DFT results

Crystal; Symmetry; Theory; Remark; Result
Ca4TeS3; I4/mmm; r²SCAN; -; "unit-cell volume 409.0 Å³; number of atoms in the cell 16"
SrAu2Zn2; I4/mmm; r²SCAN; -; "unit-cell volume 212.8 Å³; number of formula units Z 2"
Ga4Al2N5As; Cm; PET-OMAD-S (machine-learned potential); -; "unit-cell volume (Z = 2) 303.4 Å³; volume per atom 12.64 Å³"
WRu3; Pm-3m; PET-OMat-S (machine-learned potential); -; "unit-cell volume 57.46 Å³; number of formula units Z 1"
Ni6AuZn5; P2/m; r²SCAN; -; unit-cell volume (Z = 1) 144.1 Å³
La2Pd2ZnSn; Pmc21; PET-MAD-S 1.6 (machine-learned potential); -; "unit-cell volume (Z = 2) 279.0 Å³; volume per atom 23.25 Å³"
Ta2AsSe2; R3m; r2SCAN+D4; -; "unit-cell volume (hexagonal axes) 302.6 Å³; number of formula units Z 3; volume per atom 20.17 Å³"
Ta2MoSi2C5; P3m1; PET-OMat-S (machine-learned potential); -; "unit-cell volume 249.5 Å³; number of formula units Z 2"
Ni3SiO5; P-1; r2SCAN+U; -; unit-cell volume (36 atoms) 337.0 Å³
SrNi2; P6/mmm; r²SCAN; -; unit-cell volume (Z = 1) 59.37 Å³
GaAsO4; P21/c; r²SCAN; -; "unit-cell volume 287.0 Å³; number of atoms in the cell 24"
zinc blende GeC; F-43m; MACE-MPA-0 (machine-learned potential); -; "unit-cell volume 98.88 Å³; number of atoms in the cell 8; volume per atom 12.36 Å³"
RbNbS3; Amm2; GGA-PBEsol; -; "unit-cell volume (10 atoms) 235.8 Å³; volume per atom 23.58 Å³"
LaNb8O14; Pbam; r²SCAN; -; "unit-cell volume 564.0 Å³; number of atoms in the cell 46"
LaTaO4; P-4m2; GGA-PBEsol; -; unit-cell volume (Z = 1) 73.80 Å³
RuPb2; P42/mnm; SOGGA; -; "unit-cell volume 151.3 Å³; number of atoms in the cell 6"
Ti4C3N; R-3m; r²SCAN; -; "unit-cell volume (hexagonal axes, Z = 3) 239.3 Å³; volume per atom 9.970 Å³"
MgHgCd2S4; I-42m; r2SCAN+rVV10; -; "unit-cell volume 391.7 Å³; number of formula units Z 2"
HfGeSe; I4/mmm; r2SCAN+rVV10; -; "unit-cell volume (12 atoms) 224.2 Å³; volume per atom 18.68 Å³"
Al2GaN3; P3m1; r²SCAN; -; unit-cell volume (12 atoms) 128.8 Å³
Hf3CoIr2; Cmmm; r²SCAN; -; unit-cell volume (Z = 4) 407.5 Å³
Y2HgAl; P4/mmm; LDA; -; unit-cell volume (4 atoms) 92.09 Å³
NaIBr2; R-3m; PBEsol+D3; doubtful: it relaxed to a cell whose proportions differ from the given one's by over 8%; unit-cell volume (hexagonal axes, 12 atoms) 399.9 Å³
In5N4Sb; R3m; GAM; -; "unit-cell volume (hexagonal axes) 593.4 Å³; number of atoms in the cell 30"
Cs2Hg3S4; Ibam; r²SCAN; -; unit-cell volume (36 atoms) 1084 Å³
Sc6AmO12; R-3; r²SCAN; -; "unit-cell volume (hexagonal axes, Z = 3) 670.9 Å³; volume per atom 11.77 Å³"
AlGa3S4F4; P3m1; rVV10; -; "unit-cell volume 234.7 Å³; number of atoms in the cell 12"
Ba2FeLi; R3m; GGA-PBEsol; -; unit-cell volume (hexagonal axes, Z = 3) 427.9 Å³
La2MgPt4Si3; P-4m2; r²SCAN; -; "unit-cell volume 188.1 Å³; number of atoms in the cell 10"
Sr5MgS6; C2/m; PET-MAD-S 1.6 (machine-learned potential); -; "unit-cell volume 622.4 Å³; number of formula units Z 2"
YAlO2S; P4mm; HSE06; -; unit-cell volume (Z = 1) 72.57 Å³
GaAlBSb3; C2221; SCAN; -; unit-cell volume (24 atoms) 597.7 Å³